| compound | space group | theory | calculated band-gap energy [eV] | measured |
|---|---|---|---|---|
| TiSn3C4 | P3m1 | PBEsol+DMFT | 0.96 | - |
| CuAl2-type Ta2Ni | I4/mcm | r2SCAN meta-GGA | 0.00 | band gap 0 eV (C16, a metal, no gap) |